Simulation summary

Crystal & Space group & Case & Method & Result \\
\hline
Hf₂Zr₂TiSe₁₀ (hafnium zirconium titanium selenide) & #156 & - & r²SCAN+D3(BJ) & a-axis lattice constant 3.729 angstrom; c lattice constant 30.74 angstrom \\
Y5SbP4 & Immm & +4.5% shear strain between [010] and [001] & DFT-LDA & near-Fermi-level density of states (DOS, window half-width ≈ 0.2 eV) 0.136 states/eV per atom \\
Hf2PdAu3 & P4mm & - & DFT (PBEsol) & ΔHf -0.7 eV atom⁻¹ \\
Li₅RhO₄ (lithium rhodium oxide) & #10 & - & r2SCAN meta-GGA & ΔHf -1.7 eV atom⁻¹ \\